Simulation summary

r²SCAN gives ScHfAu4 (P4/mmm, No. 123) a dNN(Au–Au) of 2.87 Å, a first-neighbor distance r(Hf–Au) of 2.89 Å and a first-neighbor distance r(Sc–Au) of 2.89 Å.
r²SCAN gives SrPtSn2 (Cmcm) a first-neighbor distance r(Pt–Sn) of 2.63 Å and a first-neighbor distance r(Sr–Sn) of 3.54 Å.
r²SCAN predicts that Mg3Pd2Ga7 (C2/c, No. 15) has a first-neighbor distance r(Pd–Ga) of 2.52 Å and a first-neighbor distance r(Mg–Pd) of 2.71 Å.
r2SCAN+U predicts that Cs4NaPu3O12 (I4/m, No. 87) has a first-neighbor distance r(Pu–O) of 1.83 Å, a first-neighbor distance r(Na–O) of 2.54 Å and a first-neighbor distance r(Cs–O) of 3.12 Å.
r²SCAN gives Ca3LaIn4 (P4/mmm, No. 123) a first-neighbor distance r(Ca–In) of 3.31 Å and a first-neighbor distance r(La–In) of 3.44 Å.
r2SCAN+rVV10 gives Tl2TcOF5 (Fmm2, No. 42) a first-neighbor distance r(Tc–O) of 1.74 Å, a first-neighbor distance r(Tc–F) of 1.90 Å and a first-neighbor distance r(Tl–F) of 2.94 Å.
r²SCAN gives YPt5Ge2 (Immm, No. 71) a first-neighbor distance r(Pt–Ge) of 2.39 Å and a first-neighbor distance r(Y–Ge) of 3.14 Å.
r²SCAN gives MnNiPdAl (I-4m2) a first-neighbor distance r(Mn–Ni) of 2.60 Å, a first-neighbor distance r(Mn–Pd) of 2.60 Å and a first-neighbor distance r(Ni–Al) of 2.60 Å.
r2SCAN+U+rVV10 gives MnHBr4 (P-1) a first-neighbor distance r(H–Br) of 1.49 Å and a first-neighbor distance r(Mn–Br) of 2.42 Å.
r2SCAN+rVV10 predicts that C18H12Cl2N2O4 (P-1, No. 2) has a first-neighbor distance r(H–N) of 1.06 Å, a first-neighbor distance r(C–H) of 1.08 Å, a first-neighbor distance r(C–O) of 1.24 Å, a dNN(C–C) of 1.34 Å, a first-neighbor distance r(C–N) of 1.34 Å and a first-neighbor distance r(C–Cl) of 1.75 Å.
r2SCAN+rVV10 gives TlPb2PuBr8 (P2/m, No. 10) a first-neighbor distance r(Pu–Br) of 2.86 Å, a first-neighbor distance r(Pb–Br) of 2.94 Å and a first-neighbor distance r(Tl–Br) of 3.21 Å.
r²SCAN gives Nb5Ir4Pt (P4/mmm, No. 123) a first-neighbor distance r(Nb–Ir) of 2.78 Å and a dNN(Pt–Pt) of 2.85 Å.
r²SCAN gives Ca6NbO8 (Fm-3m) a first-neighbor distance r(Nb–O) of 2.09 Å and a first-neighbor distance r(Ca–O) of 2.37 Å.
r²SCAN gives FeGa2Se2S2 (C2, No. 5) a first-neighbor distance r(Ga–S) of 2.30 Å, a first-neighbor distance r(Fe–S) of 2.33 Å and a first-neighbor distance r(Ga–Se) of 2.40 Å.
r²SCAN predicts that EuTmCuS3 (Cmcm) has a first-neighbor distance r(Cu–S) of 2.31 Å, a first-neighbor distance r(Tm–S) of 2.70 Å and a first-neighbor distance r(Eu–S) of 2.93 Å.
r2SCAN+rVV10 gives C4H8CuN2O6 (P21/c, No. 14) a first-neighbor distance r(N–H) of 1.02 Å, a first-neighbor distance r(H–C) of 1.10 Å, a first-neighbor distance r(C–O) of 1.24 Å and a first-neighbor distance r(Cu–O) of 1.95 Å.
r²SCAN predicts that K2Tl2SnO6 (C2/m, No. 12) has a first-neighbor distance r(Sn–O) of 2.09 Å, a first-neighbor distance r(Tl–O) of 2.28 Å and a first-neighbor distance r(K–O) of 2.74 Å.
r²SCAN gives Li3Y2MnS6 (P-1) a first-neighbor distance r(Mn–S) of 2.43 Å, a first-neighbor distance r(Li–S) of 2.52 Å and a first-neighbor distance r(Y–S) of 2.68 Å.
r²SCAN gives Mn19Ge12 (C2) a first-neighbor distance r(Mn–Ge) of 2.45 Å.
r2SCAN+rVV10 gives Ga3AsSe3 (Cm, No. 8) a first-neighbor distance r(Ga–Se) of 2.33 Å and a first-neighbor distance r(Ga–As) of 2.43 Å.
r2SCAN+rVV10 gives Sr3S2Cl2 (C2/m) a first-neighbor distance r(Sr–S) of 2.92 Å and a first-neighbor distance r(Sr–Cl) of 2.96 Å.
r²SCAN predicts that ZnGa12Al6 (R-3) has a first-neighbor distance r(Ga–Al) of 2.66 Å and a first-neighbor distance r(Zn–Al) of 2.77 Å.
r²SCAN gives TlPaTeO6 (P-31c) a first-neighbor distance r(Te–O) of 1.94 Å, a first-neighbor distance r(Pa–O) of 2.20 Å and a first-neighbor distance r(Tl–O) of 2.88 Å.
r²SCAN gives Mg2NiAu (P4/mmm, No. 123) a first-neighbor distance r(Mg–Ni) of 2.66 Å and a first-neighbor distance r(Mg–Au) of 2.80 Å.
r2SCAN+rVV10 predicts that RbCu2ThCl8 (P-1, No. 2) has a first-neighbor distance r(Cu–Cl) of 2.23 Å, a first-neighbor distance r(Th–Cl) of 2.63 Å and a first-neighbor distance r(Rb–Cl) of 3.35 Å.
r2SCAN+U predicts that FeScO3 (Pnma, No. 62) has a first-neighbor distance r(Fe–O) of 1.97 Å and a first-neighbor distance r(Sc–O) of 2.06 Å.
r²SCAN gives TiMo (Cmmm, No. 65) a dNN(Mo–Mo) of 2.67 Å, a first-neighbor distance r(Ti–Mo) of 2.76 Å and a dNN(Ti–Ti) of 2.78 Å.
r2SCAN+rVV10 predicts that Cs2TcI4Br2 (C2/m, No. 12) has a first-neighbor distance r(Tc–Br) of 2.51 Å, a first-neighbor distance r(Tc–I) of 2.75 Å and a first-neighbor distance r(Cs–Br) of 3.65 Å.
r²SCAN gives Ba5MgAu2 (I4/mcm) a first-neighbor distance r(Ba–Au) of 3.41 Å and a first-neighbor distance r(Ba–Mg) of 3.92 Å.
r2SCAN+rVV10 gives Cs7Cd3Br13 (I4/mcm, No. 140) a first-neighbor distance r(Cd–Br) of 2.57 Å and a first-neighbor distance r(Cs–Br) of 3.44 Å.
r²SCAN gives MgRuIn (Cmcm, No. 63) a first-neighbor distance r(Ru–In) of 2.71 Å and a first-neighbor distance r(Mg–Ru) of 2.73 Å.
r²SCAN predicts that TaZn (Cmme, No. 67) has a dNN(Zn–Zn) of 2.60 Å and a dNN(Ta–Ta) of 2.78 Å.